DFT results

We ran DFT (PBEsol) on cubic K$_{2}$NaIrH$_{6}$ (space group Fm-3m, cubic) and found that its ν$_{VRH}$ is 0.233, its speed of sound (longitudinal, polycrystalline) is 3.908 km/s, its transverse sound velocity v$_{t}$ of the polycrystalline aggregate is 2.305 km/s and its Debye temperature Θ$_{D}$ from the average sound velocity is 325.5 K. We ran DFT-LDA on cubic BaAlO$_{3}$ (space group Pm-3m, cubic) and found that its ν$_{VRH}$ is 0.312, its speed of sound (longitudinal, polycrystalline) is 6.472 km/s, its transverse sound velocity v$_{t}$ of the polycrystalline aggregate is 3.386 km/s and its Debye temperature Θ$_{D}$ from the average sound velocity is 500.2 K.